r2SCAN predicts that Sr2Au3GaAl4 (P-4m2) (remark: metallic, and in good metals electrons carry most of the heat) has a B/G of 2.63, a speed of longitudinal sound waves of 4.00 km s⁻¹, a vt of 2.01 km s⁻¹, a mean sound speed of 2.25 km s⁻¹, a θ_Debye of 243 K and an amorphous limit of the lattice thermal conductivity of 0.58 W m-1 K-1.
r2SCAN gives Y₂CoIn₈ (P4/mmm) (remark: metallic, and in good metals electrons carry most of the heat) a B/G of 1.84, a speed of longitudinal sound waves of 3.85 km s⁻¹, a vt of 2.16 km s⁻¹, a mean sound speed of 2.41 km s⁻¹, a θ_Debye of 252 K and an amorphous limit of the lattice thermal conductivity of 0.56 W m-1 K-1.
r2SCAN predicts that Ti₈In₂C₃N₃ (P-3m1) (remark: metallic, and in good metals electrons carry most of the heat) has a B/G of 1.37, a speed of longitudinal sound waves of 7.96 km s⁻¹, a vt of 4.84 km s⁻¹, a mean sound speed of 5.35 km s⁻¹, a θ_Debye of 692 K and an amorphous limit of the lattice thermal conductivity of 1.9 W m-1 K-1.
r2SCAN gives KTeOF3 (P42/n) a B/G of 1.98, a speed of longitudinal sound waves of 3.27 km s⁻¹, a vt of 1.80 km s⁻¹, a mean sound speed of 2.00 km s⁻¹, a θ_Debye of 233 K and an amorphous limit of the lattice thermal conductivity of 0.58 W m-1 K-1.
r2SCAN predicts that Nb₃CAs (Cmcm) (remark: metallic, and in good metals electrons carry most of the heat) has a B/G of 2.38, a speed of longitudinal sound waves of 6.28 km s⁻¹, a vt of 3.26 km s⁻¹, a mean sound speed of 3.65 km s⁻¹, a θ_Debye of 442 K and an amorphous limit of the lattice thermal conductivity of 1.2 W m-1 K-1.
r2SCAN+rVV10 predicts that C₁₀H₁₂N₂NiO₆S₂ (P-1) has a B/G of 2.11, a speed of longitudinal sound waves of 4.84 km s⁻¹, a vt of 2.60 km s⁻¹, a mean sound speed of 2.91 km s⁻¹, a θ_Debye of 411 K and an amorphous limit of the lattice thermal conductivity of 1.3 W m-1 K-1.
r2SCAN predicts that ZnGa₃As₄ (I-42m) (remark: metallic, and in good metals electrons carry most of the heat) has a B/G of 2.35, a speed of longitudinal sound waves of 4.55 km s⁻¹, a vt of 2.37 km s⁻¹, a mean sound speed of 2.65 km s⁻¹, a θ_Debye of 279 K and an amorphous limit of the lattice thermal conductivity of 0.65 W m-1 K-1.
r2SCAN+U gives ZnMn₂SnO₆ (R3) a B/G of 2.70, a speed of longitudinal sound waves of 6.59 km s⁻¹, a vt of 3.28 km s⁻¹, a mean sound speed of 3.68 km s⁻¹, a θ_Debye of 495 K and an amorphous limit of the lattice thermal conductivity of 1.5 W m-1 K-1.
r2SCAN+rVV10 gives La6As2PSe3 (C2/m) (remark: metallic, and in good metals electrons carry most of the heat) a B/G of 1.77, a speed of longitudinal sound waves of 4.64 km s⁻¹, a vt of 2.63 km s⁻¹, a mean sound speed of 2.93 km s⁻¹, a θ_Debye of 285 K and an amorphous limit of the lattice thermal conductivity of 0.59 W m-1 K-1.
r2SCAN gives Ag3(PO4)2 (P-1) a B/G of 2.63, a speed of longitudinal sound waves of 4.41 km s⁻¹, a vt of 2.22 km s⁻¹, a mean sound speed of 2.49 km s⁻¹, a θ_Debye of 314 K and an amorphous limit of the lattice thermal conductivity of 0.88 W m-1 K-1.
r2SCAN gives MnFeRhGe (Pmn2₁) (remark: metallic, and in good metals electrons carry most of the heat) a B/G of 2.40, a speed of longitudinal sound waves of 5.07 km s⁻¹, a vt of 2.62 km s⁻¹, a mean sound speed of 2.93 km s⁻¹, a θ_Debye of 370 K and an amorphous limit of the lattice thermal conductivity of 1.0 W m-1 K-1.
r2SCAN predicts that BaCo₂Ga₂ (Fddd) (remark: metallic, and in good metals electrons carry most of the heat) has a B/G of 2.80, a speed of longitudinal sound waves of 3.58 km s⁻¹, a vt of 1.76 km s⁻¹, a mean sound speed of 1.98 km s⁻¹, a θ_Debye of 216 K and an amorphous limit of the lattice thermal conductivity of 0.53 W m-1 K-1.
r2SCAN+rVV10 gives BaMgSb2 (I4/mmm) (remark: metallic, and in good metals electrons carry most of the heat) a B/G of 1.36, a speed of longitudinal sound waves of 3.82 km s⁻¹, a vt of 2.33 km s⁻¹, a mean sound speed of 2.57 km s⁻¹, a θ_Debye of 241 K and an amorphous limit of the lattice thermal conductivity of 0.47 W m-1 K-1.
r2SCAN gives Sc₂BiP (P6₃/mmc) (remark: metallic, and in good metals electrons carry most of the heat) a B/G of 1.99, a speed of longitudinal sound waves of 4.70 km s⁻¹, a vt of 2.58 km s⁻¹, a mean sound speed of 2.87 km s⁻¹, a θ_Debye of 303 K and an amorphous limit of the lattice thermal conductivity of 0.69 W m-1 K-1.
r2SCAN predicts that Sc3Ru2Au (P4/mmm) (remark: metallic, and in good metals electrons carry most of the heat) has a B/G of 2.25, a speed of longitudinal sound waves of 5.08 km s⁻¹, a vt of 2.68 km s⁻¹, a mean sound speed of 3.00 km s⁻¹, a θ_Debye of 345 K and an amorphous limit of the lattice thermal conductivity of 0.87 W m-1 K-1.
r2SCAN+rVV10 gives In2Se3 (R-3) a B/G of 2.34, a speed of longitudinal sound waves of 3.59 km s⁻¹, a vt of 1.87 km s⁻¹, a mean sound speed of 2.09 km s⁻¹, a θ_Debye of 210 K and an amorphous limit of the lattice thermal conductivity of 0.46 W m-1 K-1.
r2SCAN predicts that LaMgAuAl₂ (Imm2) (remark: metallic, and in good metals electrons carry most of the heat) has a B/G of 1.87, a speed of longitudinal sound waves of 4.60 km s⁻¹, a vt of 2.57 km s⁻¹, a mean sound speed of 2.86 km s⁻¹, a θ_Debye of 303 K and an amorphous limit of the lattice thermal conductivity of 0.69 W m-1 K-1.
r2SCAN+rVV10 predicts that ZnWO₄ (C2/c) has a B/G of 1.62, a speed of longitudinal sound waves of 4.09 km s⁻¹, a vt of 2.38 km s⁻¹, a mean sound speed of 2.64 km s⁻¹, a θ_Debye of 346 K and an amorphous limit of the lattice thermal conductivity of 0.95 W m-1 K-1.
r2SCAN gives ZrCo₄Rh (F-43m) (remark: metallic, and in good metals electrons carry most of the heat) a B/G of 2.65, a speed of longitudinal sound waves of 5.75 km s⁻¹, a vt of 2.88 km s⁻¹, a mean sound speed of 3.23 km s⁻¹, a θ_Debye of 410 K and an amorphous limit of the lattice thermal conductivity of 1.2 W m-1 K-1.
r2SCAN+rVV10 predicts that Y₆Si₂SbTe₃ (C2/m) (remark: metallic, and in good metals electrons carry most of the heat) has a B/G of 1.54, a speed of longitudinal sound waves of 4.78 km s⁻¹, a vt of 2.82 km s⁻¹, a mean sound speed of 3.13 km s⁻¹, a θ_Debye of 307 K and an amorphous limit of the lattice thermal conductivity of 0.63 W m-1 K-1.
r2SCAN predicts that CaMg4Si3 (P4/mmm) (remark: metallic, and in good metals electrons carry most of the heat) has a B/G of 1.45, a speed of longitudinal sound waves of 7.23 km s⁻¹, a vt of 4.33 km s⁻¹, a mean sound speed of 4.79 km s⁻¹, a θ_Debye of 514 K and an amorphous limit of the lattice thermal conductivity of 1.1 W m-1 K-1.
r2SCAN gives PdSi₄P₄ (P1) a B/G of 1.63, a speed of longitudinal sound waves of 7.07 km s⁻¹, a vt of 4.11 km s⁻¹, a mean sound speed of 4.56 km s⁻¹, a θ_Debye of 518 K and an amorphous limit of the lattice thermal conductivity of 1.2 W m-1 K-1.
r2SCAN predicts that Sc₂Mn₂C₃ (C2/m) (remark: metallic, and in good metals electrons carry most of the heat) has a B/G of 1.69, a speed of longitudinal sound waves of 7.59 km s⁻¹, a vt of 4.36 km s⁻¹, a mean sound speed of 4.85 km s⁻¹, a θ_Debye of 635 K and an amorphous limit of the lattice thermal conductivity of 1.8 W m-1 K-1.
r2SCAN predicts that CuAl (P6/mmm) (remark: metallic, and in good metals electrons carry most of the heat) has a B/G of 1.89, a speed of longitudinal sound waves of 6.25 km s⁻¹, a vt of 3.48 km s⁻¹, a mean sound speed of 3.88 km s⁻¹, a θ_Debye of 469 K and an amorphous limit of the lattice thermal conductivity of 1.2 W m-1 K-1.
r2SCAN gives MgGaAl₂ (P4/mmm) (remark: metallic, and in good metals electrons carry most of the heat) a B/G of 1.99, a speed of longitudinal sound waves of 5.64 km s⁻¹, a vt of 3.09 km s⁻¹, a mean sound speed of 3.45 km s⁻¹, a θ_Debye of 397 K and an amorphous limit of the lattice thermal conductivity of 0.99 W m-1 K-1.
r2SCAN gives monoclinic Sm₂MoO₆ a B/G of 2.16, a speed of longitudinal sound waves of 5.35 km s⁻¹, a vt of 2.86 km s⁻¹, a mean sound speed of 3.20 km s⁻¹, a θ_Debye of 400 K and an amorphous limit of the lattice thermal conductivity of 1.1 W m-1 K-1.
r2SCAN gives Ba3Bi(BO3)3 (R-3) a B/G of 2.14, a speed of longitudinal sound waves of 4.64 km s⁻¹, a vt of 2.49 km s⁻¹, a mean sound speed of 2.78 km s⁻¹, a θ_Debye of 338 K and an amorphous limit of the lattice thermal conductivity of 0.89 W m-1 K-1.
r2SCAN gives Sr₂Pt₄CuGe₃ (P-4m2) (remark: metallic, and in good metals electrons carry most of the heat) a B/G of 5.14, a speed of longitudinal sound waves of 3.68 km s⁻¹, a vt of 1.45 km s⁻¹, a mean sound speed of 1.64 km s⁻¹, a θ_Debye of 182 K and an amorphous limit of the lattice thermal conductivity of 0.51 W m-1 K-1.
r2SCAN+rVV10 gives SrSn₂As₂ (R-3m) a B/G of 1.35, a speed of longitudinal sound waves of 4.08 km s⁻¹, a vt of 2.49 km s⁻¹, a mean sound speed of 2.75 km s⁻¹, a θ_Debye of 271 K and an amorphous limit of the lattice thermal conductivity of 0.55 W m-1 K-1.
r2SCAN gives Ba₂WO₅ (Pnma) a B/G of 1.88, a speed of longitudinal sound waves of 4.59 km s⁻¹, a vt of 2.56 km s⁻¹, a mean sound speed of 2.85 km s⁻¹, a θ_Debye of 342 K and an amorphous limit of the lattice thermal conductivity of 0.88 W m-1 K-1.
r2SCAN gives Ti₃WMn₂ (P4/mmm) (remark: metallic, and in good metals electrons carry most of the heat) a B/G of 1.97, a speed of longitudinal sound waves of 4.73 km s⁻¹, a vt of 2.60 km s⁻¹, a mean sound speed of 2.90 km s⁻¹, a θ_Debye of 347 K and an amorphous limit of the lattice thermal conductivity of 0.89 W m-1 K-1.
r2SCAN gives MgMo₂O₇ (P2₁/c) a B/G of 1.83, a speed of longitudinal sound waves of 4.03 km s⁻¹, a vt of 2.27 km s⁻¹, a mean sound speed of 2.52 km s⁻¹, a θ_Debye of 299 K and an amorphous limit of the lattice thermal conductivity of 0.76 W m-1 K-1.